DFT results

r2SCAN meta-GGA gives Hf3Nb2Al3N (P63/mcm) a conventional cell volume (Z = 2) of 300.2 Å³ and a volume per atom of 16.68 Å³.